the Boltzmann equation for a metal (r²SCAN, scaled by Ziman's formula, with PBEsol's spin-orbit correction) gives TaGe (P213) a phonon-limited resistivity at 77 K by Ziman's formula in r2SCAN, with any correction for spin-orbit coupling of 3.73 μΩ cm.